Calculated properties

Task: estimate the DFT-PBEsol result for Mn3Pt (Pm-3n) (remark: another spin order may be lower).
Answer: magnetic moment per formula unit 1.55 μB

Q: What does DFT (LDA) give for MnFeNi6 (P4/mmm)?
A: The magnetic moment per formula unit is 9.10 μB.

Task: estimate the DFT-HSE06 result for GaSnTaO6 (Pbcn).
Answer: magnetic moment per formula unit 0.00 μB

Task: estimate the DFT-r2SCAN result for TlAc3O6 (Cmc21).
Answer: magnetic moment per formula unit 0.00 μB

Q: What does B3LYP give for AlB2-type uranium diboride (remark: in its own antiferromagnetic order)?
A: The magnetic moment per formula unit is 0.00 μB.

Q: What does DFT-r2SCAN give for V2RhIr5 (P4/mmm)?
A: The magnetic moment per formula unit is 0.00 μB.

Q: What does DFT-HSE06 give for Ge4Te3S (Pmn21)?
A: The magnetic moment per formula unit is 0.00 μB.

Task: estimate the DFT-r2SCAN result for MnBAsO (Pmc21).
Answer: magnetic moment per formula unit 0.00 μB

Task: estimate the DFT-r2SCAN result for CoAg3Zn4 (P4/mmm).
Answer: magnetic moment per formula unit 0.00 μB

Task: estimate the r2SCAN+rVV10 result for Cs2NiSnBr6 (Fm-3m).
Answer: magnetic moment per formula unit 0.00 μB

Q: What does DFT-PBE give for VMn6Sn6 (P6/mmm) (remark: another spin order may be lower)?
A: The magnetic moment per formula unit is 11.24 μB.

Task: estimate the DFT-r2SCAN result for BaAg2S2 (P-3m1).
Answer: magnetic moment per formula unit 0.00 μB